DFT results

## LaYO2(CN2) [P3m1]
r²SCAN results
hole Frohlich coupling: 5.72
mean longitudinal polar phonon: 62 meV

## monoclinic InZrF5 [#14]
r²SCAN results
hole Frohlich coupling: 15.0
mean longitudinal polar phonon: 32 meV

## alpha-NbO2 [#88]
r²SCAN results
hole Frohlich coupling: 3.11
mean longitudinal polar phonon: 60 meV

## benitoite-type TlGe3TaO9
r²SCAN results
hole Frohlich coupling: 8.71
mean longitudinal polar phonon: 45 meV